RbNdW2O8 [C2/c] by r²SCAN => average Bader volume of Rb 23.6 Å^3, average Bader volume of Nd 16.1 Å^3, average Bader volume of W 9.2 Å^3, average Bader volume of O 13.8 Å^3
ordered K0.5Na0.5InBr4 [I-4m2] by r2SCAN+rVV10 => average Bader volume of K 20.9 Å^3, average Bader volume of Na 11.0 Å^3, average Bader volume of In 19.2 Å^3, average Bader volume of Br 43.6 Å^3
Sr2Pd4InSi3 [P-4m2] by r²SCAN => average Bader volume of Sr 17.7 Å^3, average Bader volume of Pd 22.0 Å^3, average Bader volume of In 19.6 Å^3, average Bader volume of Si 17.6 Å^3
CrGe2F6 [C2/c] by r2SCAN+U+rVV10 => average Bader volume of Cr 10.4 Å^3, average Bader volume of Ge 17.5 Å^3, average Bader volume of F 13.6 Å^3